SCAN+rVV10 run on Sr2PtH4 (I4/mmm) finished: volume = 14.4 Å³ per atom
DFT (r2SCAN) run on zinc selenate (ZnSeO4) (I-4) finished: elastic constant (C16) = 0.4 GPa
r2SCAN+rVV10 run on Nb3S4 (P63/m) finished: shear modulus = 55 GPa, Young's modulus = 139 GPa
DFT (r2SCAN) run on Pd16B3 (C2/c) finished: mean Bader basin volume (Pd) = 15.5 Å³, mean Bader basin volume (B) = 5.4 Å³
DFT (r2SCAN) run on La2ScPt3Si4 (P-4m2) finished: resistivity times mean free path along worst axis = 59.0 ×10⁻¹⁶ Ω m²
DFT (r2SCAN) run on K2BiMoO4(PO4) (Ibca) finished: bulk over shear modulus = 2.74, longitudinal sound speed = 4.36 km/s, transverse sound speed = 2.16 km/s, mean sound speed = 2.42 km/s, Debye temperature = 282 K, minimum lattice thermal conductivity = 0.74 W/(m K)
r2SCAN+rVV10 and r2SCAN run on rubidium disulfide (Rb2S2) (Immm) finished: strongest infrared line = 139 cm-1, strongest infrared line's intensity = 107 km/mol, total infrared intensity = 296 km/mol, highest polar longitudinal frequency = 184 cm-1
DFT (r2SCAN) run on TaV2MoO6 (R3), pressure: 7.5 GPa (remark: doubtful) finished: lowest optical phonon at the zone centre (negative if imaginary) = 145.2 cm⁻¹